Q: What does DFT-HSE06 give for intermetallic Mg2HfIn [P4/mmm]?
A: The unit cell volume (4 atoms) is 84.57 Å³.

Task: estimate the DFT-HSE06 result for HfPdCuIn [F-43m].
Answer: unit cell volume (16 atoms) 271.7 Å³ and volume per atom 16.98 Å³

Q: What does DFT-r2SCAN give for intermetallic CaCo2 [Fd-3m]?
A: The unit cell volume (Z = 8) is 374.6 Å³.

Q: What does WC give for ordered Ga0.5Al0.5N [P3m1]?
A: The unit cell volume is 44.16 Å³ and the number of atoms in the cell is 4.

Q: What does DFT-HSE06 give for IrO2 (iridium oxide) [P42/mnm]?
A: The unit cell volume is 62.67 Å³ and the number of atoms in the cell is 6.

Task: estimate the r²SCAN+U result for K11LiMn4O16 (potassium lithium manganese oxide) [I-42m].
Answer: unit cell volume 1066 Å³, number of atoms in the cell 64 and volume per atom 16.66 Å³

Q: What does SevenNet-0 (machine-learned potential) give for intermetallic Cr3W3Pt2 [R32]?
A: The unit cell volume (hexagonal axes) is 349.8 Å³, the number of atoms in the cell is 24 and the volume per atom is 14.58 Å³.

Q: What does PET-MAD-S 1.6 (machine-learned potential) give for GeAs [I4mm]?
A: The unit cell volume is 81.76 Å³ and the number of atoms in the cell is 4.

Task: estimate the DFT-PBEsol result for Ce2AsO2 [I4/mmm].
Answer: unit cell volume (10 atoms) 178.1 Å³

Task: estimate the rev-vdW-DF2 result for SbBN2 [Pmma].
Answer: unit cell volume (Z = 2) 102.1 Å³

Q: What does DFT (LDA) give for MgCdCl4 (magnesium cadmium chloride) [P2/c]?
A: The unit cell volume is 266.6 Å³, the number of formula units Z is 2 and the volume per atom is 22.22 Å³.

Q: What does DFT-HSE06 give for intermetallic HfNi2Ru4Zn [Amm2]?
A: The unit cell volume (16 atoms) is 217.5 Å³.

Task: estimate the DFT (LDA) result for In2GaP3 (indium gallium phosphide) [Imm2].
Answer: unit cell volume (12 atoms) 276.7 Å³

Task: estimate the DFT-PBEsol result for intermetallic Fe2IrPdNi4 [Pmmm].
Answer: unit cell volume (Z = 1) 94.20 Å³

Q: What does r²SCAN+D3(BJ) give for TiPtSSe3 [P3m1]?
A: The unit cell volume is 127.6 Å³ and the number of atoms in the cell is 6.

Task: estimate the DFT-r2SCAN result for intermetallic Gd2Ag [I4/mmm].
Answer: unit cell volume (Z = 2) 163.9 Å³

Task: estimate the SevenNet-0 (machine-learned potential) result for Ti2Ir2Co2ZnAl [P-4m2].
Answer: unit cell volume 109.5 Å³ and number of formula units Z 1

Task: estimate the SevenNet-l3i5+D3(BJ) (machine-learned potential) result for delafossite CuInO2 [R-3m].
Answer: unit cell volume (hexagonal axes, 12 atoms) 166.2 Å³

Q: What does PET-OMAD-S (machine-learned potential) give for intermetallic Ag6AlSn3 [Cm]?
A: The unit cell volume is 389.5 Å³ and the number of formula units Z is 2.

Task: estimate the DFT-r2SCAN result for Ti3RhSi3 (titanium rhodium silicide) [Cmcm].
Answer: unit cell volume 412.7 Å³ and number of atoms in the cell 28

Q: What does DFT-r2SCAN give for NaMgAgC4 [R3m]?
A: The unit cell volume (hexagonal axes, 21 atoms) is 388.1 Å³.

Task: estimate the PET-OMat-S (machine-learned potential) result for Hf2ZrPt3Ni3Zn3 [Imm2].
Answer: unit cell volume 371.3 Å³ and number of atoms in the cell 24

Q: What does r²SCAN+rVV10 give for NaSc2VSe4 (sodium scandium vanadium selenide) [P2/m]?
A: The unit cell volume (Z = 1) is 164.6 Å³ and the volume per atom is 20.57 Å³.

Q: What does DFT-r2SCAN give for PtAg3Cu4 [Pmm2]?
A: The unit cell volume (Z = 1) is 113.5 Å³.

Task: estimate the DFT-PBEsol result for Sc5Au3 [P4/mmm].
Answer: unit cell volume 162.8 Å³, number of formula units Z 1 and volume per atom 20.35 Å³

Task: estimate the MACE-MPA-0 (machine-learned potential) result for GaTaN2O [C2/m].
Answer: unit cell volume 247.7 Å³, number of formula units Z 4 and volume per atom 12.38 Å³

Q: What does r²SCAN+D3(BJ)-ATM+SOC give for Pd10ZnHg [C2/m]?
A: The unit cell volume (24 atoms) is 360.8 Å³.

Task: estimate the DFT-r2SCAN result for PtAg4Zn5 [P4/mmm].
Answer: unit cell volume 152.7 Å³ and number of atoms in the cell 10

Q: What does DFT-r2SCAN give for Na6Lu8O12(O2)3 [P21/c]?
A: The unit cell volume is 833.9 Å³, the number of formula units Z is 2 and the volume per atom is 13.03 Å³.

Q: What does DFT-HSE06 give for C54 TiSi2 [Fddd]?
A: The unit cell volume is 332.9 Å³ and the number of formula units Z is 8.

Q: What does DFT-PBE give for half-Heusler MgPtSb [F-43m]?
A: The unit cell volume is 255.9 Å³ and the number of formula units Z is 4.

Task: estimate the DFT-PBEsol result for SrAlSn [P63/mmc].
Answer: unit cell volume 332.3 Å³ and number of formula units Z 4